First-principles data

## antimonene on ZnPS3
r2SCAN+rVV10 with HSE06 band edges results
remark: this method failed a lab check: barrier for holes
valence-band offset (bottom layer minus the top layer): -1.93 eV

## ZnPS3/SnS2 vdW heterojunction
r2SCAN+rVV10 with HSE06 band edges results
remark: this method failed a lab check: barrier for holes
valence-band offset (bottom layer minus the top layer): -0.639 eV

## WSi2N4/PtS2 vdW heterojunction
r2SCAN+rVV10 with HSE06 band edges results
remark: this method failed a lab check: barrier for holes
valence-band offset (bottom layer minus the top layer): -1.196 eV

## WSe2/PtTe2 vdW heterojunction
r2SCAN+rVV10 with HSE06 band edges results
remark: this method failed a lab check: barrier for holes
valence-band offset (bottom layer minus the top layer): 0.651 eV

## GeSe/SnSe2 vdW heterojunction
r2SCAN+rVV10 with HSE06 band edges results
remark: unreliable, as it has next to no gap; this method failed a lab check: barrier for holes
valence-band offset (bottom layer minus the top layer): -0.969 eV

## PtTeSe/MoSeS vdW heterojunction
r2SCAN+rVV10 with HSE06 band edges results
remark: this method failed a lab check: barrier for holes
valence-band offset (bottom layer minus the top layer): -0.624 eV

## WTeSe on PtS2
r2SCAN+rVV10 with HSE06 band edges results
remark: this method failed a lab check: barrier for holes
valence-band offset (bottom layer minus the top layer): -1.464 eV

## MgCl2/MoTe2 vdW heterojunction
r2SCAN+rVV10 with HSE06 band edges results
remark: this method failed a lab check: barrier for holes
valence-band offset (bottom layer minus the top layer): 4.18 eV

## MoSTe/SbI3 vdW heterojunction
r2SCAN+rVV10 with HSE06 band edges results
remark: this method failed a lab check: barrier for holes
valence-band offset (bottom layer minus the top layer): -1.68 eV

## HfNCl/Bi2Te3 vdW heterojunction
r2SCAN+rVV10 with HSE06 band edges results
remark: this method failed a lab check: barrier for holes
valence-band offset (bottom layer minus the top layer): 1.86 eV

## MgCl2/SbI3 vdW heterojunction
r2SCAN+rVV10 with HSE06 band edges results
remark: this method failed a lab check: barrier for holes
valence-band offset (bottom layer minus the top layer): 2.76 eV

## SnSe on BiBrTe
r2SCAN+rVV10 with HSE06 band edges results
remark: unreliable, as it has next to no gap; this method failed a lab check: barrier for holes
valence-band offset (bottom layer minus the top layer): -1.204 eV

## WSi2N4/MoSeS vdW heterojunction
r2SCAN+rVV10 with HSE06 band edges results
remark: this method failed a lab check: barrier for holes
valence-band offset (bottom layer minus the top layer): -0.615 eV

## In2Se3-tet/BiI3 vdW heterojunction
r2SCAN+rVV10 with HSE06 band edges results
remark: this method failed a lab check: barrier for holes
valence-band offset (bottom layer minus the top layer): -1.31 eV